DFT results

Compound & Space group & Method & Average nearest-neighbor distance at the 6-coordinate Sn site [Å] \\
\hline
Hf2SnTe3H6 & Cm & PBEsol & 2.297 \\